DFT results

Task: estimate the r2SCAN+rVV10 result for a film of Ag(110) on CdAs₂(110).
Answer: shortest interatomic distance across the interface 2.64 Å and potential step due to the interface dipole 0.435 eV

Q: What does r2SCAN give for the Sr-Cu-Al compound Sr₂Cu₆Al₃ (space group R3̄c, rhombohedral)?
A: The real part of the dielectric function at 633 nm is -9.3 and the imaginary part of the relative permittivity at 633 nm is 18.